* ScCo2Sb in Fm-3m: r²SCAN unit-cell volume 236.2 Å³, number of atoms in the cell 16
* GeC in R3m: r²SCAN unit-cell volume (hexagonal axes) 644.1 Å³, number of atoms in the cell 54, volume per atom 11.93 Å³
* NbRu2Al in Fm-3m: LDA unit-cell volume (16 atoms) 226.9 Å³, volume per atom 14.18 Å³
* magnesite (magnesium carbonate) in R-3c: MS2 unit-cell volume (hexagonal axes) 277.5 Å³, number of formula units Z 6